Calculated properties

Compound  Space group  Theory  Conventional cell volume (16 atoms) [Å³]
BeSnPBi  No. 9  vdW-DF2  434.9